Compound  Symmetry  Case  Method  Remark  Result
AgBaPdSn₂  P4/nmm  -  r2SCAN  -  bulk modulus 66 GPa
AgBaPdSb₂  P4/nmm  -  r²SCAN+rVV10  -  bulk modulus 71 GPa
tungsten(100) [Im-3m]/titanium nitride (100) [Fm-3m] stack  -  -  r²SCAN+rVV10  -  work of separation 2.87 J/m²; shortest distance across 2.19 Å; contact potential 1.66 eV
Bi₃S₅  P-1  -  r²SCAN+rVV10  -  volume 25 Å³ per atom
Co₃Fe₂Mn  P4/mmm  (110) plane strained biaxially by +2.4%, remaining dimensions unchanged  TM  -  density of states within about 0.2 eV of the Fermi level 0.245 states/eV per atom; spin polarisation near the Fermi level 49.27 %; largest spin moment on one atom 3.304 μB
Pt5CdP  P4/mmm  -  r2SCAN  -  plasma frequency 4.37 eV; rms Fermi velocity 5.32 ×10⁵ m/s; resistivity times mean free path 15.6 ×10⁻¹⁶ Ω m²; lowest plasma frequency 4.24 eV; highest plasma frequency 4.44 eV; resistivity times mean free path along best axis 15.6 ×10⁻¹⁶ Ω m²
Cu₃Pd₄V₂  C2/m  -  r2SCAN  -  mean Bader basin volume (V) 10.1 Å³; mean Bader basin volume (Pd) 16.4 Å³; mean Bader basin volume (Cu) 12.1 Å³
BiCa₁₂Pd₆  Im-3  -  r2SCAN  -  energy of formation -0.6 eV per atom
post-perovskite magnesium metagermanate  Cmcm  V_{Ge}  r²SCAN with HSE06 band edges  further charges may be stable  zero phonon line (electron capture at charge -3) 2.25 eV; relaxation energy (electron capture at charge -3) 1.43 eV; mean phonon energy (electron capture at charge -3) 64 meV; lower bound on the Huang Rhys factor (electron capture at charge -3) 22.3; classical barrier to nonradiative capture (electron capture at charge -3) 0.12 eV; emission peak if radiative (electron capture at charge -3) 0.82 eV
Y3ScO6  Ia-3  -  HSE06  -  theoretical band gap 5.4 eV
Ir₂Si  Fm-3m  -  r2SCAN  -  bulk modulus 277 GPa
KPaSb₂  R-3m  -  r²SCAN+rVV10  -  hole mass (in the ab plane) 1.2 m_e; hole mass (along c) 5.8 m_e
Bi₂CeCs₃S₆  C2/m  -  r²SCAN+rVV10 shifted to the HSE06 gap  -  refractive index at long wavelengths 2.28; electronic permittivity 5.19; refractive index at 589 nm 2.37; birefringence at long wavelengths 0.122; birefringence at 589 nm 0.144; Abbe number 20
BaN₃W  C2/m  electron carriers  HSE06 with spin–orbit coupling  -  Seebeck coefficient at 300 K (doping 1e+18 per cm³) -695 μV/K; Seebeck coefficient at 300 K (doping 1e+19 per cm³) -497 μV/K; Seebeck coefficient at 300 K (doping 1e+20 per cm³) -299 μV/K; Seebeck coefficient at 300 K (doping 1e+21 per cm³) -107 μV/K
C₂MgO₆V  R-3  at a temperature of 600 K  r²SCAN+U  -  lattice thermal conductivity 8.0 W/(m K); isotopically pure lattice thermal conductivity 8.0 W/(m K); lattice thermal conductivity in 100 nm grains 6.7 W/(m K); lattice thermal diffusivity 2.2 mm²/s; isochoric heat capacity 3.55 MJ/(m³ K); heat capacity weighted anharmonic linewidth percent of frequency 2.2
P63/mmc C(0001) on Pnma Zr3N4(100)  -  -  r²SCAN+rVV10  this method failed a lab check: work of separation  work of separation 0.439 J/m²
Mg₃Nb₂O₈  Cmce  electron carriers  HSE06 with spin–orbit coupling  -  highest power factor over relaxation time (300 K) 8.3 ×10¹⁰ W/(m K² s); highest power factor over relaxation time (600 K) 12 ×10¹⁰ W/(m K² s); highest power factor over relaxation time (900 K) 14 ×10¹⁰ W/(m K² s)
beta-hafnium molybdate  C2/c  +2% isotropic strain within the (001) plane  PBEsol  without LO-TO splitting  top optical phonon 1005 cm⁻¹
Pt₂SiTi  Cmcm  -  r2SCAN  -  plasma frequency 3.30 eV; rms Fermi velocity 3.55 ×10⁵ m/s; resistivity times mean free path 17.4 ×10⁻¹⁶ Ω m²; lowest plasma frequency 2.49 eV; highest plasma frequency 3.98 eV; resistivity times mean free path along best axis 11.8 ×10⁻¹⁶ Ω m²
Ga₂IrPtSr  P4/nmm  -  r2SCAN  -  interband ε2 (3 eV) 10; interband ε2 (5 eV) 4.3
P₃Pb  R-3m  -  r²SCAN+rVV10  -  mean surface energy of the equilibrium shape 0.44 J/m²; share of the equilibrium shape on its main form of face 64 %; flatness of the equilibrium shape 1.37; elongation of the equilibrium shape 1; sphericity of the equilibrium shape 0.87; formation energy of a 5 nm particle 0.091 eV per atom
In₃Sc₁₀Te₃  P-62m  -  r2SCAN  -  states at the Fermi level per eV per atom of its element (Sc 3d) 0.67; states at the Fermi level per eV per atom of its element (In 5s) 0.004; states at the Fermi level per eV per atom of its element (In 5p) 0.13; states at the Fermi level per eV per atom of its element (Te 5s) 0.006; states at the Fermi level per eV per atom of its element (Te 5p) 0.034
Mg₂SSe₂Zn  Cmc2₁  F_{Se}, under the most favorable growth conditions for the defect  r²SCAN with HSE06 band edges  -  formation energy with Fermi level in mid gap 1.20 eV
AlB₂Li₃O₆  P-1  -  r2SCAN  -  bulk modulus 74 GPa
Al₂B₂GaNP₄  Imm2  -  HSE06  -  theoretical smallest direct gap 1.416 eV
cadmium cyanamide (01-12) [R-3m]/InGaAs₂(100) [P-4m2] [zincblende (110)] stack  -  -  r²SCAN+rVV10  -  work of separation 0.51 J/m²; shortest distance across 2.34 Å; interface dipole -0.17 eV
AlO₄W  C2/m  +1.2% isotropic strain within the (001) plane  PBEsol  -  energy relative to the unstrained cell 3.376 meV/atom; mean in-plane stress, positive in tension 4.793 GPa
F₃MoO₃Rb₃  R3  -  LDA  -  volume 17 Å³ per atom
Ba₅Mg  P4/mmm  -  r2SCAN  -  magnetisation 0.001 T; spin polarisation at Fermi level -29 %
C₁₇H₁₆N₄  Pc  -  r²SCAN+rVV10  -  volume 9 Å³ per atom
SnTe₂Zn  P-3m1  periodic 3/3 multilayer  r2SCAN  -  density of states within about 0.4 eV of the Fermi level 0.211 states/eV per atom
AgIn₂Zr  P4/mmm  -  r²SCAN+rVV10  -  density of states within about 0.4 eV of the Fermi level 0.360 states/eV per atom